{"compound": "BaAu2Te2", "space_group": "P-3m1", "method": "r²SCAN+rVV10", "net moment [μB per formula unit]": 0.00}
{"compound": "Ag26MgF27", "space_group": "Fm-3m", "method": "r²SCAN", "net moment [μB per formula unit]": 0.00}
{"compound": "MgCr2Cl6", "space_group": "C2/m", "method": "rVV10", "remark": "another spin order may be lower", "net moment [μB per formula unit]": 8.00}
{"compound": "Nb3Fe8Al", "space_group": "P3m1", "method": "PBE", "net moment [μB per formula unit]": 0.00}
{"compound": "Cs2NpCl6", "space_group": "Fm-3m", "method": "PBEsol", "remark": "another spin order may be lower", "net moment [μB per formula unit]": 3.00}
{"compound": "CaCu5-type LaNi5", "space_group": "P6/mmm", "method": "BLYP", "net moment [μB per formula unit]": 1.42}
{"compound": "MgLa2VO6", "space_group": "R-3", "method": "r²SCAN+D3(BJ)", "net moment [μB per formula unit]": 1.0}
{"compound": "HfTiV2O8", "space_group": "Cmmm", "method": "PBEsol", "remark": "another spin order may be lower", "net moment [μB per formula unit]": 2.00}
{"compound": "Sr3NiIr2O9", "space_group": "P-3m1", "method": "r²SCAN+U", "net moment [μB per formula unit]": 6.0}
{"compound": "Sc5Ga3", "space_group": "P63/mcm", "method": "BLYP", "net moment [μB per formula unit]": 0.00}
{"compound": "K6CoS4", "space_group": "P63mc", "method": "r²SCAN", "net moment [μB per formula unit]": 0.00}
{"compound": "murdochite-type Ni6MnO8", "space_group": "Fm-3m", "method": "LDA", "remark": "not the ground state", "net moment [μB per formula unit]": 0.02}
{"compound": "Fe14CoGe", "space_group": "Cmmm", "method": "r²SCAN", "net moment [μB per formula unit]": 38.61}
{"compound": "Ti2GeO6", "space_group": "P42/mnm", "method": "r²SCAN+rVV10", "net moment [μB per formula unit]": 0.00}
{"compound": "TaB", "space_group": "I41/amd", "method": "r²SCAN", "net moment [μB per formula unit]": 0.00}
{"compound": "ErSc4SbAs4", "space_group": "I4/m", "method": "r²SCAN", "remark": "4f moments left out", "net moment [μB per formula unit]": 0.00}